DFT results

* rhombohedral InMg (space group No. 166): DFT (LDA) cell volume (hexagonal axes) 136.4 Å³, number of atoms in the cell 6
* CaYTiNbO6 (space group Cc): DFT (r2SCAN) volume of the conventional unit cell (Z = 8) 947.2 Å³
* HfTaC2 (space group P-4m2): PET-MAD-S 1.6 (machine-learned potential) volume of the conventional unit cell (Z = 1) 59.40 Å³
* tetragonal V2InLiO6 (space group No. 123): PET-OMat-S (machine-learned potential) cell volume V (Z = 1) 112.5 Å³
* tetragonal Ru2BaSrO6 (space group No. 121): DFT-PBE volume of the conventional unit cell 256.2 Å³, number of atoms in the cell 20
* rocksalt YSe (space group No. 225): PET-OMat-S (machine-learned potential) unit cell volume 192.0 Å³, number of atoms in the cell 8, volume per atom 24.00 Å³
* orthorhombic SnRbCl3 (space group No. 62): DFT-PBEsol unit-cell volume (20 atoms) 630.0 Å³
* trigonal BiKF6 (space group No. 163): DFT (LDA) unit cell volume (Z = 2) 270.1 Å³
* hexagonal Bi2CoTi6 (space group No. 189): DFT-PBEsol conventional cell volume (Z = 1) 159.5 Å³
* monoclinic NiYF5 (space group No. 15): DFT (r2SCAN) unit-cell volume 397.9 Å³, number of atoms in the cell 28, volume per atom 14.21 Å³
* triclinic AgCa2Sr3 (space group No. 2): DFT (r2SCAN) volume of the conventional unit cell (Z = 2) 521.2 Å³
* monoclinic Cu2AgZnLi10 (space group No. 5): hybrid DFT (HSE06) unit cell volume (Z = 2) 448.2 Å³